Q: What does r²SCAN+rVV10 give for NdLa2Tl3Se6 (C2/m)?
A: The formation energy is -1.62 eV/atom.

Task: estimate the r²SCAN+rVV10 result for In2MnSeS3 (P1) (remark: without LO-TO splitting).
Answer: highest zone-center phonon frequency 321 cm-1

Task: estimate the DFT (r2SCAN) result for aluminum vanadate (P2/c).
Answer: formation energy -2.79 eV/atom

Q: What does DFT (r2SCAN) give for Au6Ba2Ge (P-3m1)?
A: The interband ε2 (3 eV) is 8.5 and the interband ε2 (5 eV) is 6.0.